Calculated properties

1. HfMnO6Ti (P4_2nm, #102): r2SCAN+U mean Bader basin volume (Mn) 6.8 Å³, mean Bader basin volume (Hf) 9.8 Å³, mean Bader basin volume (Ti) 6.9 Å³, mean Bader basin volume (O) 12.2 Å³
2. As2O2S2Se (C2/c, #15): rev-vdW-DF2 formation energy -0.41 eV per atom
3. CoFe2Zn (P4/mmm, #123): r2SCAN unscreened plasma energy of free electrons 5.07 eV, least unscreened plasma energy over polarisations 4.80 eV, lowest plasmon 15.53 eV, plasmonic quality −ε1/ε2 at 633 nm 0.51, sunlight absorbed by an opaque piece 34 %, daylight through a 10 nm film 22 %
4. AuInO2 (P6_3/mmc, #194): r2SCAN energy above hull 26 meV/atom, cohesive energy 4.05 eV/atom, density 9.68 g/cm³, formation energy with spin-orbit coupling -1.160 eV/atom
5. Ti2PdSi2 (P4/mbm), (100) surface, 12.4 Å film: r2SCAN density of states within about 0.2 eV of the Fermi level 0.652 states/eV per atom
6. Cd3HfRh8 (P3m1, #156), at the lattice parameters of Mg3HfRh8: HSE06 density of states within about 0.4 eV of the Fermi level 0.437 states/eV per atom
7. In5La6Zn (Cmmm, #65): r2SCAN volume 30.4 Å³ per atom
8. LiP7 (I4_1/acd, #142): r2SCAN hole mass (in the ab plane) 4.0 m_e, hole mass (along c) 1.5 m_e
9. ordered Zr0.75Ti0.25O2 (I-42m, #121): r2SCAN highest mode slope 2.2 cm-1/GPa, highest mode Gruneisen parameter 0.59, least Gruneisen parameter of modes from 50 cm-1 -1.0, bulk modulus 198 GPa
10. gallium tantalate (I4_1md, #109): r2SCAN strongest infrared line 226 cm-1, strongest infrared line's intensity 1811 km/mol, total infrared intensity 7605 km/mol, highest polar longitudinal frequency 824 cm-1
11. BrCoTe (Pmmn, #59), sheet, 1 layer thick: vdW-DF (remark: doubtful: it includes the strain energy of another functional's geometry) formation energy -0.15 eV per atom
12. lead(II) selenide (P6_3mc, #186): LDA (remark: without LO-TO splitting) highest zone-center phonon 186 cm⁻¹
13. Ba11S26Ta6 (P1, #1): r2SCAN+rVV10 electron mass (at 6° from a) 0.45 m_e, electron mass (at 6° from b) 0.54 m_e, electron mass (at 2° from the normal to the ab plane) 1.2 m_e
14. N4Rb2ThU (P2/m, #10): r2SCAN distance to the next valence band 0.39 eV
15. HS2Sb (C2/m, #12): r2SCAN+D3(BJ) formation energy -0.30 eV per atom
16. Cl4CuNa2 (C2/m, #12): HSE06 sizes of the largest moments within atomic spheres (Cu) 0.67 μB
17. AlGaMg (Imma, #74): HSE06 volume 18.6 Å³ per atom
18. F4NiSr (I4/mcm, #140): HSE06 sizes of the largest moments within atomic spheres (Ni) 1.74 μB
19. AuIn3Sr (I4mm, #107): r2SCAN plasma energy (a) 5.8 eV, plasma energy (c) 5.5 eV
20. Bi2SbY4 (I-42d, #122): r2SCAN+rVV10 field gradient Vzz (Y) 0.57 ×10²¹ V/m², field gradient's asymmetry (Y) 0.87, field gradient Vzz (Bi) 16.4 ×10²¹ V/m², field gradient's asymmetry (Bi) 0.23, quadrupole coupling size (Bi) 168 MHz, highest NQR line (Bi) 27.8 MHz
21. Ca2CuZn (Amm2, #38): r2SCAN permittivity at 633 nm (ε1) -9.0, permittivity at 633 nm (ε2) 8.0
22. Br4CdMn (P2/m, #10): HSE06 calculated band gap 3.89 eV
23. a-Co71Hf20Zr9 (at.%): r2SCAN (remark: a learned potential made the glass) harmonic heat capacity (100 K) 0.184 J/(g K), harmonic heat capacity (150 K) 0.232 J/(g K), harmonic heat capacity (200 K) 0.254 J/(g K), harmonic heat capacity (250 K) 0.266 J/(g K), harmonic heat capacity (300 K) 0.273 J/(g K), harmonic heat capacity (400 K) 0.280 J/(g K)
24. InMg2NaSe4 (Ama2, #40): HSE06 onset of strong absorption (10 per μm) 3.557 eV, reflectance at 589 nm 15.90 %, refractive index at 589 nm 2.326, extinction coefficient at 589 nm 0.014, refractive index at 193 nm 2.496, extinction coefficient at 193 nm 1.426